Compound  Symmetry  Functional  Result
TaNbMoP3  P3m1  GGA-PBEsol  cell volume V (6 atoms) 90.26 Å³
MgTi₂ON₂  I4/mmm  r²SCAN  unit cell volume 340.6 Å³; number of formula units Z 6; volume per atom 9.460 Å³
Co3NiCu2  C2/m  GGA-PBE  volume of the conventional unit cell (12 atoms) 134.7 Å³
KScNb₂O₆  P4/mmm  r²SCAN  unit cell volume 125.8 Å³; number of atoms in the cell 10
sodium sulphite  P3̄  vdW-DF-cx  unit cell volume 160.4 Å³; number of formula units Z 2
RhCu5  R32  GGA-PBEsol  volume of the unit cell (hexagonal axes, 18 atoms) 212.7 Å³; volume per atom 11.81 Å³
fluorine  Cmce  r2SCAN+D3(BJ)  unit cell volume 102.7 Å³; number of atoms in the cell 8; volume per atom 12.84 Å³
MgNi5AsP  C2/c  PET-OMat-S (machine-learned potential)  unit-cell volume 414.7 Å³; number of formula units Z 4
wurtzite magnesium selenide  P6₃mc  MN15  volume of the conventional unit cell 105.9 Å³; number of formula units Z 2
lanthanum monogermanide  Pnma  LDA  unit-cell volume 202.2 Å³; number of formula units Z 4; volume per atom 25.27 Å³
Na₂Ni₃S₄  Fddd  r²SCAN  cell volume 1298 Å³; number of atoms in the cell 72
Sr₂AgSn  P2₁/m  GGA-PBEsol  volume of the conventional unit cell 257.8 Å³; number of atoms in the cell 8; volume per atom 32.23 Å³